Simulation summary

## film of cubic ScAl3(100) on cubic Laves phase LuIr2(100)
r2SCAN+rVV10 results
work of separation: 3.81 J/m²
shortest distance across: 2.42 Å
contact potential: -0.399 eV

## film of cubic TaN(100) on cubic NbO(100)
r2SCAN+rVV10 results
work of separation: 4.12 J/m²
shortest distance across: 2.28 Å
contact potential: 0.62 eV

## film of α-CaF2(111) on rhombohedral MoS2(0001)
r2SCAN+rVV10 results
work of separation: 0.25 J/m²
shortest distance across: 3.08 Å
interface dipole: 0.13 eV

## film of tetragonal MoSi2(110) on orthorhombic TiGe2(010)
r2SCAN+rVV10 results
work of separation: 2.39 J/m²
shortest distance across: 2.41 Å
contact potential: -0.51 eV

## film of hexagonal BeO(10-10) on loellingite FeAs2(010)
r2SCAN+rVV10 results
work of separation: 0.35 J/m²
shortest distance across: 2.51 Å
interface dipole: -0.09 eV

## film of A15 Nb3Te(100) on orthorhombic Sr2Sn(100)
r2SCAN+rVV10 results
remark: this method failed a lab check: work of separation
work of separation: 1.54 J/m²

## film of hexagonal TaB2(0001) on palmierite-type Ba3P2O8(0001)
r2SCAN+rVV10 results
remark: this method failed a lab check: work of separation
work of separation: 0.47 J/m²

## film of tetragonal YSi2(103) on body-centered cubic Nb(110)
r2SCAN+rVV10 results
work of separation: 3.59 J/m²
shortest distance across: 2.50 Å
contact potential: -0.37 eV

## film of orthorhombic Y3Ge4(001) on cubic SrS(100)
r2SCAN+rVV10 results
remark: this method failed a lab check: work of separation
work of separation: 0.736 J/m²

## film of hexagonal Ru(0001) on cubic NaCl(100), lattice match 2
r2SCAN+rVV10 results
remark: this method failed a lab check: work of separation
work of separation: 0.490 J/m²

## film of cubic SiGe(110) on orthorhombic inverse perovskite Sr3SiO(001)
r2SCAN+rVV10 results
work of separation: 1.51 J/m²
shortest distance across: 2.23 Å
interface dipole: 2.74 eV

## film of B1 LiF(100) on orthorhombic Rb2Se3(010)
r2SCAN+rVV10 results
work of separation: 0.296 J/m²
shortest distance across: 2.88 Å
interface dipole: 0.640 eV

## P3121 Te(10-10) on I-42d AgAlSe2(101)
r2SCAN+rVV10 results
work of separation: 0.416 J/m²
shortest distance across: 2.78 Å
interface dipole: -0.513 eV

## film of cubic HfC(100) on tetragonal WSi2(110), lattice match 4
r2SCAN+rVV10 results
work of separation: 2.68 J/m²
shortest distance across: 2.00 Å
contact potential: -0.0683 eV

## film of Fe2P-type Pd2Si(10-10) on cubic ScPt(110)
r2SCAN+rVV10 results
work of separation: 2.79 J/m²
shortest distance across: 2.47 Å
contact potential: 1.03 eV

## P4/nmm LaOCl(001) on P42/mnm TiO2(100)
r2SCAN+rVV10 results
work of separation: 0.188 J/m²
shortest distance across: 2.90 Å
interface dipole: -0.118 eV

## Pnnm InS(100) on P63/mmc InSe(0001)
r2SCAN+rVV10 results
work of separation: 0.115 J/m²
shortest distance across: 3.50 Å
interface dipole: -0.0288 eV

## film of cubic AlP(110) on cubic SiGe(110)
r2SCAN+rVV10 results
work of separation: 2.54 J/m²
shortest distance across: 2.30 Å
interface dipole: -0.38 eV

## P63/m Nb3Te4(10-10) on Fm-3m Rh(110)
r2SCAN+rVV10 results
work of separation: 2.99 J/m²
shortest distance across: 2.58 Å
contact potential: -0.76 eV

## film of body-centered cubic W(100) on tetragonal Ba4As2O(001)
r2SCAN+rVV10 results
remark: this method failed a lab check: work of separation
work of separation: 1.74 J/m²

## Tl(0001)–NiGe(011) (MnP type) interface
r2SCAN+rVV10 results
work of separation: 1.30 J/m²
work of adhesion (at most twice the metal's surface energy): 0.94 J/m²
contact angle: 0 degrees
spacing: 1.99 Å

## film of scheelite-type CaZnF4(001) on cubic SrO(100)
r2SCAN+rVV10 results
work of separation: 0.975 J/m²
shortest distance across: 2.07 Å
interface dipole: 2.44 eV

## Fm-3m Al(111) on P6222 TaGe2(0001), fit 4
r2SCAN+rVV10 results
work of separation: 2.37 J/m²
shortest distance across: 2.53 Å
contact potential: -0.446 eV

## film of tetragonal Mo2B(101) on hexagonal Re(10-10)
r2SCAN+rVV10 results
work of separation: 5.91 J/m²
shortest distance across: 2.20 Å
contact potential: -0.73 eV